{"formula": "1T-CrSe2", "xc": "r2SCAN+rVV10", "Cr 3d projected DOS at the Fermi level (states/eV per Cr atom)": 0.51, "Se 4p projected DOS at the Fermi level (states/eV per Se atom)": 0.46}
{"formula": "triclinic RhV3S6", "sg": "P-1", "xc": "r²SCAN", "Rh 4d projected DOS at the Fermi level (states/eV per Rh atom)": 0.044, "V 3d projected DOS at the Fermi level (states/eV per V atom)": 0.11, "S 3p projected DOS at the Fermi level (states/eV per S atom)": 0.030}
{"formula": "orthorhombic Hf3CBi2", "sg": "Immm", "xc": "r2SCAN+rVV10", "Hf 5d projected DOS at the Fermi level (states/eV per Hf atom)": 0.69, "C 2p projected DOS at the Fermi level (states/eV per C atom)": 0.082, "Bi 6s projected DOS at the Fermi level (states/eV per Bi atom)": 0.027, "Bi 6p projected DOS at the Fermi level (states/eV per Bi atom)": 0.29}
{"formula": "orthorhombic Y6GaAl5", "sg": "Cmmm", "xc": "r²SCAN", "Y 4d projected DOS at the Fermi level (states/eV per Y atom)": 0.42, "Ga 4s projected DOS at the Fermi level (states/eV per Ga atom)": 0.056, "Ga 4p projected DOS at the Fermi level (states/eV per Ga atom)": 0.14, "Al 3p projected DOS at the Fermi level (states/eV per Al atom)": 0.15}
{"formula": "tetragonal CePt2GaSi", "sg": "P4/nmm", "xc": "r²SCAN", "Ce 5d projected DOS at the Fermi level (states/eV per Ce atom)": 0.60, "Ce 4f projected DOS at the Fermi level (states/eV per Ce atom)": 0.87, "Pt 5d projected DOS at the Fermi level (states/eV per Pt atom)": 0.30, "Ga 4s projected DOS at the Fermi level (states/eV per Ga atom)": 0.023, "Ga 4p projected DOS at the Fermi level (states/eV per Ga atom)": 0.36, "Si 3p projected DOS at the Fermi level (states/eV per Si atom)": 0.39}
{"formula": "hexagonal CaSb", "sg": "P-62m", "xc": "r2SCAN+rVV10", "Ca 3d projected DOS at the Fermi level (states/eV per Ca atom)": 0.091, "Sb 5s projected DOS at the Fermi level (states/eV per Sb atom)": 0.023, "Sb 5p projected DOS at the Fermi level (states/eV per Sb atom)": 0.26}
{"formula": "tetragonal CaMg3In4", "sg": "P4/mmm", "xc": "r²SCAN", "Ca 3d projected DOS at the Fermi level (states/eV per Ca atom)": 0.35, "In 5s projected DOS at the Fermi level (states/eV per In atom)": 0.097, "In 5p projected DOS at the Fermi level (states/eV per In atom)": 0.39}
{"formula": "tetragonal ScNb4C4", "sg": "I4/m", "xc": "r²SCAN", "Sc 3d projected DOS at the Fermi level (states/eV per Sc atom)": 0.31, "Nb 4d projected DOS at the Fermi level (states/eV per Nb atom)": 0.29, "C 2p projected DOS at the Fermi level (states/eV per C atom)": 0.057}
{"formula": "Ca2RhAu", "sg": "P4/mmm", "xc": "r²SCAN", "Ca 3d projected DOS at the Fermi level (states/eV per Ca atom)": 0.18, "Rh 4d projected DOS at the Fermi level (states/eV per Rh atom)": 0.21, "Au 5d projected DOS at the Fermi level (states/eV per Au atom)": 0.020}
{"formula": "rhombohedral MgZn6Ga8", "sg": "R-3", "xc": "r²SCAN", "Zn 3d projected DOS at the Fermi level (states/eV per Zn atom)": 0.012, "Ga 4s projected DOS at the Fermi level (states/eV per Ga atom)": 0.096, "Ga 4p projected DOS at the Fermi level (states/eV per Ga atom)": 0.34}
{"formula": "Ba2CeCu2Te5", "sg": "C2/m", "xc": "r2SCAN+rVV10", "Ba 5d projected DOS at the Fermi level (states/eV per Ba atom)": 0.090, "Ce 5d projected DOS at the Fermi level (states/eV per Ce atom)": 0.12, "Ce 4f projected DOS at the Fermi level (states/eV per Ce atom)": 3.82, "Cu 3d projected DOS at the Fermi level (states/eV per Cu atom)": 0.39, "Te 5s projected DOS at the Fermi level (states/eV per Te atom)": 0.006, "Te 5p projected DOS at the Fermi level (states/eV per Te atom)": 0.44}
{"formula": "Sc3RuGe3", "sg": "C2/m", "xc": "r²SCAN", "Sc 3d projected DOS at the Fermi level (states/eV per Sc atom)": 0.56, "Ru 4d projected DOS at the Fermi level (states/eV per Ru atom)": 0.46, "Ge 4s projected DOS at the Fermi level (states/eV per Ge atom)": 0.012, "Ge 4p projected DOS at the Fermi level (states/eV per Ge atom)": 0.17}
{"formula": "monoclinic La8Zn2Ga", "sg": "C2/m", "xc": "r²SCAN", "La 5d projected DOS at the Fermi level (states/eV per La atom)": 0.97, "La 4f projected DOS at the Fermi level (states/eV per La atom)": 0.12, "Zn 3d projected DOS at the Fermi level (states/eV per Zn atom)": 0.015, "Ga 4s projected DOS at the Fermi level (states/eV per Ga atom)": 0.043, "Ga 4p projected DOS at the Fermi level (states/eV per Ga atom)": 0.33}
{"formula": "monoclinic Ti4Ni3Zn2", "sg": "C2/m", "xc": "r²SCAN", "Ti 3d projected DOS at the Fermi level (states/eV per Ti atom)": 1.06, "Ni 3d projected DOS at the Fermi level (states/eV per Ni atom)": 0.53, "Zn 3d projected DOS at the Fermi level (states/eV per Zn atom)": 0.019}
{"formula": "orthorhombic La2Fe2In", "sg": "Immm", "xc": "r²SCAN", "La 5d projected DOS at the Fermi level (states/eV per La atom)": 0.60, "La 4f projected DOS at the Fermi level (states/eV per La atom)": 0.083, "Fe 3d projected DOS at the Fermi level (states/eV per Fe atom)": 0.82, "In 5s projected DOS at the Fermi level (states/eV per In atom)": 0.020, "In 5p projected DOS at the Fermi level (states/eV per In atom)": 0.44}
{"formula": "monoclinic La4Ru2Cu", "sg": "Cm", "xc": "r²SCAN", "La 5d projected DOS at the Fermi level (states/eV per La atom)": 0.69, "La 4f projected DOS at the Fermi level (states/eV per La atom)": 0.058, "Ru 4d projected DOS at the Fermi level (states/eV per Ru atom)": 0.30, "Cu 3d projected DOS at the Fermi level (states/eV per Cu atom)": 0.048}